Calculated properties

When HfMn3B2 (space group P6/mmm) is calculated with r²SCAN, the conventional cell volume (Z = 1) is 67.14 Å³.
We ran r²SCAN on In2 Pd3 Ti2 (space group R-3m) and found that its unit cell volume (hexagonal axes, 21 atoms) is 378.0 Å³.
We ran HSE06 on Al2 C4 Ti5 V1 (space group P-3m1) and found that its cell volume V (Z = 1) is 146.4 Å³.
When Mo3 Ta1 W1 (space group Cm) is calculated with GGA-PBEsol, the unit cell volume is 158.2 Å³ and the number of formula units Z is 2.
We ran PBEsol+D3(BJ) on caesium oxide (Cs₂O) (space group P4₂/mnm) and found that its volume of the conventional unit cell is 188.3 Å³, its number of formula units Z is 2 and its volume per atom is 31.38 Å³.
We ran GGA-PBEsol on Ni1 S6 Ta2 (space group P4₂/mnm) and found that its volume of the unit cell (Z = 2) is 331.4 Å³.
We ran HSE06+D3 on Ge1 Se3 Sn1 (space group R3) and found that its volume of the unit cell (hexagonal axes) is 748.5 Å³, its number of atoms in the cell is 30 and its volume per atom is 24.95 Å³.
We ran GGA-PBEsol on Mn1 V2 Zr1 (space group P4/mmm) and found that its unit cell volume (Z = 1) is 57.72 Å³.
When Mo1 O12 Re2 W1 (space group P4mm) is calculated with GGA-PBE, the volume of the conventional unit cell (16 atoms) is 221.3 Å³.
We ran r2SCAN+rVV10 on Nb2 S3 Se2 Sn2 Te3 (space group Cm) and found that its cell volume V is 641.9 Å³ and its number of formula units Z is 2.
When N5 Nb1 Ti4 (space group I4/m) is calculated with PET-MAD-S 1.6 (machine-learned potential), the unit-cell volume is 195.5 Å³, the number of formula units Z is 2 and the volume per atom is 9.777 Å³.
When La1 Pd2 Si1 (space group R-3m) is calculated with HISS, the unit cell volume (hexagonal axes) is 241.3 Å³ and the number of formula units Z is 3.